Hf3MoAl8 (R3m)
functional: r²SCAN
Al–Al nearest-neighbor distance: 2.58 Å
nearest-neighbour Hf–Al distance: 2.99 Å
nearest-neighbour Mo–Al distance: 3.02 Å

C5H6O4Zn (P2/c)
functional: r2SCAN+rVV10
electron occupation of the 2p subshell per oxygen atom: 4.8
barycentre of the filled part of the O 2p band referenced to the valence band edge Ev: -3.03 eV